{"compound": "triclinic C₆H₉ClCuN₂O₄", "space_group": "P1̄, No. 2", "method": "r2SCAN+rVV10", "bulk over shear modulus": 2.04, "longitudinal sound speed [km/s]": 4.20, "transverse sound speed [km/s]": 2.29, "mean sound speed [km/s]": 2.55, "Debye temperature [K]": 361, "minimum lattice thermal conductivity [W/(m K)]": 1.1}
{"compound": "CuGa3P2Te2", "space_group": "P-4m2", "system": "on the lattice of CuGa3P2Se2", "method": "SG4", "remark": "without LO-TO splitting", "highest zone-center phonon [cm-1]": 388}
{"compound": "orthorhombic CsNaZrTe₃", "space_group": "Cmcm, No. 63", "method": "r2SCAN+rVV10", "calculated band gap [eV]": 1.12}
{"compound": "tetragonal NbZn₃Pt₄", "space_group": "I4/mmm, No. 139", "method": "DFT-HSE06", "volume [Å³/atom]": 14.9}
{"compound": "orthorhombic Rb₃CuI₂", "space_group": "Immm, No. 71", "method": "MACE-MPA-0 (machine-learned potential)", "lowest optical phonon at the zone centre (negative if imaginary) [cm⁻¹]": 30.33}
{"compound": "LuMo5", "space_group": "P4/mmm", "system": "+0.5% uniaxial strain along [100]", "method": "DFT-PBEsol", "lowest optical phonon at the zone centre (negative if imaginary) [cm⁻¹]": 71.66}
{"compound": "rhombohedral Mg₂HfSnO₆", "space_group": "R3, No. 146", "system": "Lu at the Hf position (LuHf), 1 in every 4 substituted", "method": "rev-vdW-DF2", "remark": "doubtful: it includes the strain energy of another functional's geometry", "substitution energy [eV]": 3.10}
{"compound": "tetragonal Sr₂CaGa", "space_group": "I4̄, No. 82", "method": "DFT-r2SCAN", "log moment slope with log volume": 0.82, "hydrostatic bulk modulus [GPa]": 21.0}